Calculated properties

formula & space group & theory & cohesive energy [eV/atom] & density [g/cm³] \\
\hline
Sr2Ca5Al2 & Cmce, no. 64 & r2SCAN & 2.43 & 1.96 \\